* cubic cobalt silicide Co3Si [Pm-3m, #221]: PBEsol+DMFT linear specific heat coefficient γ 31.688 mJ/(mol K²)